DFT results

formula & space group & system & theory & result \\
\hline
Sr3MgPtO6 & R-3c, #167 & - & r²SCAN & energy above the hull (EAH) 0.0 meV per atom; cohesive energy (E_coh) 5.21 eV atom⁻¹; mass density 6.45 g/cm³; formation energy per atom including spin-orbit coupling -2.501 eV atom⁻¹ \\
Na2PtSe2 & Cmc21, #36 & uniaxial ε_[010] = +2.4%, ε⊥ = 0 & PET-MAD-S 1.6 (machine-learned potential) & min. optical phonon freq. at Γ (imag. as negative) 18.94 1/cm \\
MgZr2In2 & P4/mbm, #127 & - & r²SCAN & plasma frequency 2.03 eV; √⟨v_F²⟩ 2.86 ×10⁵ m/s; product of electrical resistivity ρ and carrier mean free path λ 36.5 ×10⁻¹⁶ Ω m²; lowest plasma frequency ωp 1.99 eV; highest plasma frequency ωp in any direction 2.10 eV; electrical resistivity times electron mean free path (ρ·λ) for transport along the best axis 33.0 ×10⁻¹⁶ Ω m² \\
Sr2Co2O5 & Cm, #8 & - & r2SCAN+U & avg. Bader charge (Sr) 1.62 e; avg. Bader charge (Co) 1.57 e; avg. Bader charge (O) -1.28 e \\
ZrTe3 & P21/m, #11 & - & r2SCAN+rVV10 & interlayer slip barrier per unit area 2.39 meV/Å^2; sliding energy barrier (higher value if there are two interlayer gaps) 2.39 meV/Å^2 \\
Ba4CoRe2O12 & R-3m, #166 & for T = 300 K & r2SCAN+U & 50% quantile of the κL-weighted phonon frequency distribution 55 1/cm; 90% quantile of the κL-weighted phonon frequency distribution 290 1/cm \\
TaRhAuZn & P4mm & - & r²SCAN & Bader volume averaged over Ta sites 14.0 Å3; Bader volume averaged over Rh sites 16.9 Å3; Bader volume averaged over Au sites 19.7 Å3; Bader volume averaged over Zn sites 11.2 Å3 \\
CsBrO3 & R3m & holes & HSE06 with spin–orbit coupling & thermoelectric power at 300 K and a carrier density of 1e+18 cm⁻³ 597 uV/K; thermoelectric power at 300 K and a carrier density of 1e+19 cm⁻³ 400 uV/K; thermoelectric power at 300 K and a carrier density of 1e+20 cm⁻³ 211 uV/K; thermoelectric power at 300 K and a carrier density of 1e+21 cm⁻³ 76 uV/K \\
In0.3125Ga0.6875As0.25Sb0.75/AlAs0.125Sb0.875 on GaSb(001) & - & - & HSE06 with spin–orbit coupling & conduction-band offset (second layer minus the first layer) 0.789 eV; valence-band offset (first layer minus the second layer) 0.406 eV; calculated Eg(first layer) 0.313 eV; calculated Eg(second layer) 1.51 eV \\
Tl2Ce2MnS6 & C2/m, #12 & - & HSE06 & calculated smallest direct band-gap energy Eg,dir 1.54 eV; calculated energy gap including spin-orbit interaction 1.43 eV \\
P63mc AlN(10-10) on C2/m Zn2V2O7(110) & - & - & r2SCAN+rVV10 & W_sep 2.13 J/m2; shortest interatomic distance across the interface 1.82 angstrom; interfacial dipole 0.376 eV \\
Na2ZnF5 & Immm, #71 & - & r²SCAN & density of electronic states at εF 0.24 per eV per atom \\
HgGa4As4S & R3m, #160 & - & r²SCAN & electric field gradient Vzz at S 5.34 ×10²¹ V/m²; asymmetry parameter of the electric field gradient at S 0.00; S quadrupolar coupling constant CQ (absolute value) 8.95 MHz; S NQR frequency ν_NQR (highest line) 4.48 MHz \\
NaGeCl3 & R3c, #161 & - & rSCAN & calculated E_gap 4.05 eV \\
CrNbGaC & P63/mmc, #194 & random mixed crystal & r²SCAN & mean absolute spin magnetic moment within Cr atomic spheres 1.86 μB; mean absolute spin magnetic moment within Ga atomic spheres 0.05 μB \\
SiSn & P4122 & +5.4% shear strain between [100] and [001] & PBEsol & strain energy Es 9.367 meV per atom; shear stress component 2.173 GPa \\
YCu4Al2 & I4/mmm, #139 & - & r²SCAN & ΔEf -0.37 eV atom⁻¹ \\
PdSn & Pnma, #62 & uniaxial strain ε = +1.5% along [100] & r²SCAN & N(E) within ~0.2 eV of EF 0.230 states/eV per atom; strain energy Es 0.793 meV per atom; σ (uniaxial, tension positive) 0.809 GPa \\
Mg8Zr & I4/mmm, #139 & - & r²SCAN & electric field gradient Vzz at Zr -6.63 ×10²¹ V/m²; asymmetry parameter of the electric field gradient at Zr 0.00; Zr quadrupolar coupling constant CQ (absolute value) 28.2 MHz; Zr NQR frequency ν_NQR (highest line) 8.46 MHz \\
LaB2C2 & P4/mbm & dilute O solute on C's site & r²SCAN & solution energy E_sol at solute saturation 3.43 eV; ΔV on adding the solute 2.1 Å³ per solute atom; strongest solute–vacancy binding energy among neighboring sites 2.93 eV \\
rutile NbO2 & P42/mnm, #136 & - & r²SCAN & N(E) within ~0.2 eV of EF 0.467 states/eV per atom \\
BiGe5Te4 & I4/mmm, #139 & - & r2SCAN+rVV10 & calculated energy gap including spin-orbit interaction 0.00 eV \\
Fr2PuSe3 & C2/m, #12 & - & r2SCAN+rVV10 & avg. Bader charge (Fr) 0.78 e; avg. Bader charge (Pu) 1.85 e; avg. Bader charge (Se) -1.13 e \\
LiTl2RhCl6 & P-3m1 & - & r2SCAN+rVV10 & density of states effective mass for electrons 3.5 m_e; effective conduction band density of states (300 K) 1.6e+20 per cm³; energy distance from the lowest conduction band to the next 0.40 eV; effective mass of a hole (m*h) 2.3 m_e; m*_DOS,h 7.4 m_e; Nv at 300 K 5e+20 per cm³ \\